First-principles data

formula, space group, case, method, remark, result
wolframite-type magnesium tungstate, #13, "+2% biaxial strain in the (001) plane, other dimensions held", HSE06, -, min. optical phonon freq. at Γ (imag. as negative) 85.61 1/cm
uranyl chloride, #62, uranium self-interstitial, r²SCAN with HSE06 band edges, further charges may be stable, number of unpaired spins in charge state +4 2; number of unpaired spins in charge state +3 3; number of unpaired spins in charge state +2 4; number of unpaired spins in charge state +1 5; number of unpaired spins in charge state 0 6